First-principles data

fcc Ca (Fm-3m), no spin by DFT (r2SCAN) => volumetric mass density 1.54 g/cm3, density of states at the Fermi level 1.245 per eV per atom; vs experimental value: Ca (Fm-3m): density = 1.53 g/cm³ (298 K, from structural data)